Compound; Symmetry; Case; Theory; Result
NbFeSi; No. 63; -; DFT (r2SCAN); average volume per atom 13.9 Å3/atom
MgZnW2N4; No. 164; -; DFT (r2SCAN); "principal EFG component Vzz at the Mg site -0.125 ×10²¹ V/m²; EFG asymmetry (Mg) 0.00; modulus of the magnesium nuclear quadrupole coupling e²Qq/h 0.603 MHz; frequency of the uppermost Mg NQR line 0.181 MHz; principal EFG component Vzz at the Zn site -1.16 ×10²¹ V/m²; EFG asymmetry (Zn) 0.00"
hawleyite (cadmium sulphide); -; ε_[001] = -2%, uniaxial; DFT (r2SCAN); "strain energy per atom 0.797 meV per atom; σ (uniaxial, tension positive) -0.486 GPa"
K2Ca(CO3)2; R-3m; holes; r2SCAN+SOC; "thermoelectric power at 600 K and a carrier density of 1e+18 cm⁻³ 735 uV/K; thermoelectric power at 600 K and a carrier density of 1e+19 cm⁻³ 537 uV/K; thermoelectric power at 600 K and a carrier density of 1e+20 cm⁻³ 340 uV/K; thermoelectric power at 600 K and a carrier density of 1e+21 cm⁻³ 158 uV/K"
Nd2Zn15Ge2; No. 166; -; DFT (r2SCAN); "shear elastic modulus 48.6 GPa; modulus of elasticity in tension 123 GPa; Poisson ratio (ν) 0.27; theoretical density 7.57 g/cm3; bulk modulus under hydrostatic loading 87.1 GPa; elastic anisotropy index Aᵁ 0.46"
Nb2O3 (niobium sesquioxide); No. 148; temp. 600 K; DFT (r2SCAN); "κph 5.7 W/(m K); isotopically pure lattice thermal conductivity 5.7 W/(m K); lattice thermal conductivity of a polycrystal with 100 nm grains 3.8 W/(m K); lattice thermal diffusivity (D_lat) 2.0 mm²/s; volumetric heat capacity at constant volume 2.83 MJ/(m³ K); mode-heat-capacity-weighted average anharmonic linewidth as a percentage of frequency 2.0"
SrScRuO6; No. 149; -; DFT (r2SCAN); "average self-force constant of Sr 83 N/m; average self-force constant of Sc 199 N/m; average self-force constant of Ru 589 N/m; average self-force constant of O 181 N/m"
In0.756Ga0.244As; No. 216; random substitutional alloy; hybrid DFT (HSE06); "theoretical electronic band gap Eg with SOC included 0.49 eV; theoretical band-gap bowing 0.49 eV"